1. Ga3Al2As3PSb (C2): HSE06 cell volume V (40 atoms) 939.7 Å³
2. Cu₃AgO₄ (Fmmm): MACE-MPA-0 (machine-learned potential) cell volume V (32 atoms) 386.5 Å³, volume per atom 12.08 Å³